crystal  symmetry  functional  result
monoclinic ordered Ge₀.₄Si₀.₆  Cm, no. 8  HSE06  cell volume V 422.8 Å³; number of atoms in the cell 20
rhombohedral NbCo  R3̄m, no. 166  r²SCAN  volume of the conventional unit cell (hexagonal axes, Z = 30) 848.4 Å³